Computed values

In₂CaN₂ (space group #166) by r2SCAN meta-GGA → interband contribution to ε2 at 3 eV 5.8, interband contribution to ε2 at 5 eV 11